First-principles data

Compound	Symmetry	Functional	Result
cubic HfO2	Fm-3m	PBEsol+SOC	volume of the conventional unit cell (Z = 4) 126.5 Å³
KH2TeCl8	P-1	r²SCAN+rVV10	volume of the conventional unit cell 320.8 Å³; number of atoms in the cell 12
Sc$_{6}$YGaN$_{8}$	#2	r2SCAN meta-GGA	volume of the conventional unit cell (Z = 1) 186.8 Å³
NaAgCdSe2	P3m1	WC	volume of the conventional unit cell 117.5 Å³; number of formula units Z 1
Sc$_{4}$P$_{3}$Se	#221	GGA-PBEsol	volume of the conventional unit cell 147.6 Å³; number of formula units Z 1
ScPt$_{2}$Ag	#123	PET-MAD-S 1.6 (machine-learned potential)	volume of the conventional unit cell (4 atoms) 65.50 Å³; volume per atom 16.37 Å³
Ce$_{5}$Ga$_{2}$Ge	#140	r2SCAN meta-GGA	volume of the conventional unit cell (32 atoms) 860.2 Å³; volume per atom 26.88 Å³
GaAt$_{3}$	#12	rVV10	volume of the conventional unit cell 635.7 Å³; number of formula units Z 4
ThNCl	P4/nmm	r²SCAN+rVV10	volume of the conventional unit cell (Z = 2) 115.4 Å³
SiPF$_{7}$	#31	r²SCAN+rVV10	volume of the conventional unit cell (18 atoms) 271.1 Å³
4H-SiC	P63mc	GGA-PBE	volume of the conventional unit cell 84.37 Å³; number of formula units Z 4; volume per atom 10.55 Å³
HfPd$_{3}$	#221	optB86b-vdW	volume of the conventional unit cell 62.89 Å³; number of formula units Z 1